First-principles data

* Ge$_{6}$Si$_{5}$C$_{3}$ [Cm]: DFT (PBEsol) volume of the conventional unit cell (Z = 2) 465.7 Å³